At the DFT-r2SCAN level, interstitial Ti in amorphous Si3N4 (mean over sites, Fermi level at the valence band's top, against ω-Ti) (remark: the same calculation in HSE06 failed its lab check in oxides; a learned potential made the glass) shows an E_form for charge state +3 of -2.67 eV, an E_form for charge state +2 of -2.30 eV, an E_form for charge state +1 of -0.82 eV and an E_form for charge state 0 of 0.89 eV.
At the DFT-r2SCAN level, a Cd_Hf center in amorphous hafnium-oxygen (33.3 at.% Hf and 66.7 at.% O) (average over sites, Fermi level at the valence band maximum, relative to Cd and Hf metals, both hcp) (remark: the same calculation in HSE06 failed its lab check; a learned potential made the glass) shows an E_form for charge state 0 of 9.70 eV, an E_form for charge state -1 of 10.59 eV and an E_form for charge state -2 of 11.21 eV.